{"formula": "C4H6CdClN3O3S (10-2) surface", "sg": "P-1", "case": "outermost layer H (out of O2H), subsurface 2 O (out of O2H) and C, from the bulk band edges", "xc": "r2SCAN+rVV10", "surface electron affinity χ [eV]": 2.37}
{"formula": "Co2Pt5Ni3 (100) surface", "sg": "C2/m", "case": "16.3 Å thick film", "xc": "r2SCAN meta-GGA", "total magnetic moment per atom [μ_B/atom]": 0.89}
{"formula": "La2Ir5Ge3", "sg": "Ibam", "xc": "r2SCAN meta-GGA", "La 5d projected DOS at the Fermi level (states/eV per La atom)": 0.58, "La 4f projected DOS at the Fermi level (states/eV per La atom)": 0.087, "Ir 5d projected DOS at the Fermi level (states/eV per Ir atom)": 0.54, "Ge 4s projected DOS at the Fermi level (states/eV per Ge atom)": 0.054, "Ge 4p projected DOS at the Fermi level (states/eV per Ge atom)": 0.28}
{"formula": "LiAlSe2", "sg": "Cm", "xc": "HSE06 hybrid DFT", "optical transition energy (median) [eV]": 7.183, "E − E(I-42d ordering) [meV/atom]": 133.9}
{"formula": "Cs2Pb2Br5F", "sg": "Amm2", "xc": "r2SCAN+rVV10", "energy above hull (E_hull) [meV/atom]": 40, "energy of cohesion [eV atom⁻¹]": 3.29, "theoretical density [g/cm3]": 5.10, "formation energy with SOC [eV atom⁻¹]": -1.624}
{"formula": "HfPt9In2", "sg": "P4/mmm", "xc": "r2SCAN meta-GGA", "R at λ = 450 nm [%]": 63, "R at λ = 550 nm [%]": 62, "R at λ = 633 nm [%]": 62, "R at λ = 650 nm [%]": 61}
{"formula": "Sc2Ni5RhB4", "sg": "Cmmm", "xc": "optB88-vdW", "volume per atom [Å³/atom]": 10.9}
{"formula": "Ag5Ga", "sg": "C2/m", "xc": "r2SCAN meta-GGA", "C46 [GPa]": -15.0}